{"compound": "PtGe3P2", "space_group": "#1", "method": "r2SCAN meta-GGA", "shear modulus [GPa]": 77.9, "E [GPa]": 190, "Poisson's ratio": 0.22, "crystallographic density D_x [g/cm³]": 7.08, "bulk modulus B [GPa]": 114, "universal anisotropy index A^U": 0.74}
{"compound": "Zr2GaAl2", "space_group": "#43", "method": "r2SCAN meta-GGA", "absorption cross section per particle volume (C_abs/V) for a small sphere immersed in water, 400 to 700 nm [μm²/μm³]": 13, "absorption cross section per particle volume (C_abs/V) for a small sphere immersed in water, 700 to 1350 nm [μm²/μm³]": 4.9}
{"compound": "Na2LiFeN2", "space_group": "Ibam", "method": "r2SCAN+rVV10", "formation enthalpy [eV/atom]": -0.25}
{"compound": "baddeleyite-type ScOF", "system": "temperature: 300", "method": "HSE06 hybrid DFT", "κ_L along the highest-κ_L direction (BTE, HSE06, 300 K) [W/(m K)]": 8.65, "directionally averaged lattice thermal conductivity κ_L of the isotopically pure crystal at room temperature from the HSE06 phonon BTE [W/(m K)]": 7.21, "HSE06-BTE ratio of four-phonon to total scattering for heat-conducting modes at room temperature [%]": 8.1, "mean free path above which phonons carry half of the heat at room temperature (Boltzmann transport, HSE06) [nm]": 8.4, "HSE06 lattice thermal conductivity in the a direction at room temperature from the phonon BTE [W/(m K)]": 5.73, "lattice thermal conductivity along the b axis at room temperature from the Boltzmann transport equation with HSE06 [W/(m K)]": 7.26}
{"compound": "Sc2SeS2", "space_group": "#71", "method": "r2SCAN with spin–orbit coupling", "intrinsic electrical conductivity divided by the relaxation time at 900 K [×10¹⁸ per Ω m s]": 0.00058}
{"compound": "Nb3ZrS5Te3", "space_group": "#156", "method": "r2SCAN+D3(BJ)", "lowest optical phonon frequency at Γ (imaginary shown as negative) [cm⁻¹]": 18.84}
{"compound": "LaAlTe2", "space_group": "Pm", "system": "holes", "method": "HSE06 with spin–orbit coupling", "Seebeck coefficient at 900 K and a carrier concentration of 1e+18 cm⁻³ [μV/K]": 246, "Seebeck coefficient at 900 K and a carrier concentration of 1e+19 cm⁻³ [μV/K]": 306, "Seebeck coefficient at 900 K and a carrier concentration of 1e+20 cm⁻³ [μV/K]": 161}
{"compound": "C12H12N2O8S", "space_group": "#2", "method": "HSE06 hybrid DFT", "calculated min. direct gap [eV]": 4.17, "calculated band gap in the presence of spin-orbit coupling [eV]": 4.17}
{"compound": "ordered YSb0.2P0.8", "space_group": "#71", "method": "SevenNet-0 (machine-learned potential)", "lowest optical phonon frequency at Γ (imaginary shown as negative) [cm⁻¹]": 54.96}
{"compound": "Ca2ScIO6", "space_group": "#146", "method": "DFT (PBEsol)", "lowest optical phonon frequency at Γ (imaginary shown as negative) [cm⁻¹]": 137.3, "direction-averaged optical dielectric constant": 5.506, "direction-averaged n(0)": 2.346, "Δn (n_e − n_o)": -0.027}
{"compound": "ordered IrGe0.5Si0.5", "space_group": "#11", "method": "r2SCAN meta-GGA", "unscreened Drude plasma energy [eV]": 4.50, "lowest unscreened intraband plasma energy over electric-field directions [eV]": 2.66, "lowest-energy plasmon [eV]": 21.71, "fraction of incident sunlight absorbed by an opaque specimen [%]": 53, "VLT (10 nm film) [%]": 35, "hyperbolic window width [eV]": 0.36}
{"compound": "amorphous B8Co17Fe70Hf5", "method": "r2SCAN meta-GGA", "remark": "a learned potential made the glass", "mass density ρ_m [g/cm³]": 8.31}